Mg2LaAs2 in P-3m1 / PET-OMat-S (machine-learned potential) / cell volume 121.9 Å³ / number of formula units Z 1 / volume per atom 24.38 Å³
Hf2Ti2Te5SSe2 in P1 / rev-vdW-DF2 / conventional cell volume 318.1 Å³ / number of formula units Z 1
HfYN2 in R-3m / PET-OMAD-S (machine-learned potential) / volume of the unit cell (hexagonal axes) 150.8 Å³ / number of atoms in the cell 12 / volume per atom 12.57 Å³
CuTiHf in P4/nmm / PBEsol / cell volume V (6 atoms) 98.51 Å³ / volume per atom 16.42 Å³
TiNbPb2O6 in Pmm2 / r2SCAN / conventional cell volume (10 atoms) 128.7 Å³ / volume per atom 12.87 Å³
yttrium iron garnet (Fe5Y3O12) / r²SCAN+U / unit cell volume (160 atoms) 1904 Å³
AlNi4Si3 in R3 / r2SCAN / unit cell volume (hexagonal axes) 270.0 Å³ / number of atoms in the cell 24
LiAlH4 in P-43m / PBE / conventional cell volume 67.09 Å³ / number of formula units Z 1
Zn2SiO3Se in I4/mmm / r²SCAN+rVV10 / volume of the conventional unit cell (Z = 8) 900.5 Å³ / volume per atom 16.08 Å³
Ni3Sn-type AlLa3 / r2SCAN / cell volume V 247.6 Å³ / number of formula units Z 2 / volume per atom 30.95 Å³
PbS in F-43m / PET-OMat-S (machine-learned potential) / unit cell volume (Z = 4) 291.4 Å³
Np3Se4 in I-43d / r2SCAN / cell volume V (Z = 4) 701.7 Å³ / volume per atom 25.06 Å³
delafossite RhCuO2 / r²SCAN+rVV10 / unit cell volume (hexagonal axes) 139.0 Å³ / number of atoms in the cell 12 / volume per atom 11.58 Å³
Cs2SiF6 in Fm-3m / PBEsol / volume of the conventional unit cell (36 atoms) 689.5 Å³
C7H8IN in P212121 / r²SCAN+rVV10 / conventional cell volume (Z = 4) 730.3 Å³
Al3Ag4MgCa2 in P-4m2 / PET-MAD-S 1.6 (machine-learned potential) / unit cell volume (10 atoms) 214.2 Å³
PdTiSi in Pnma / r2SCAN / unit cell volume (12 atoms) 176.4 Å³
Mg2Ni6B in Fm-3m / r2SCAN / unit cell volume (36 atoms) 402.5 Å³
Mo10CuAgAl4 in I-42m / PBEsol / cell volume 478.3 Å³ / number of atoms in the cell 32
CuSbPCl in P3m1 / PBE+D3(BJ) / unit-cell volume 81.64 Å³ / number of atoms in the cell 4
PbSr4O5 in I4 / r2SCAN / cell volume 346.6 Å³ / number of formula units Z 2
WIn2N4 in Cmcm / r2SCAN / unit cell volume (28 atoms) 385.0 Å³
BaSi4O9 in P-6c2 / rigid-ion Morse (force field) / cell volume 362.1 Å³ / number of formula units Z 2
W2VSi6 in Immm / r2SCAN / cell volume 236.7 Å³ / number of formula units Z 2
K3CuP2S7 in P21/c / r²SCAN+rVV10 / conventional cell volume (Z = 4) 1279 Å³
SnGeO4 in I-4 / vdW-DF2 / volume of the conventional unit cell 237.1 Å³ / number of atoms in the cell 12
PbCaTe2 in P4/mmm / optB88-vdW / unit cell volume (4 atoms) 136.1 Å³
Cd4S3Se in Cm / r2SCAN / conventional cell volume 419.6 Å³ / number of atoms in the cell 16
TiTl2O3 in Cmcm / r2SCAN / volume of the unit cell 481.2 Å³ / number of atoms in the cell 24
InGa3PBi3 in Pmm2 / r2SCAN / volume of the conventional unit cell (8 atoms) 240.5 Å³
Ru3WTi2 in P4/mmm / PBEsol / unit cell volume 85.46 Å³ / number of atoms in the cell 6
ZnAu2GeS4 in I-42m / PBEsol / volume of the unit cell 331.8 Å³ / number of atoms in the cell 16 / volume per atom 20.73 Å³